intermetallic Ti5Rh4Cu (space group P4/mmm, No. 123) by r2SCAN -> E above hull 50 meV/atom, cohesive energy per atom 5.55 eV per atom, density of states at the Fermi level 0.98 per eV per atom, Sommerfeld constant without mass enhancement 23.1 mJ/(mol K²), mass density 8.09 g/cc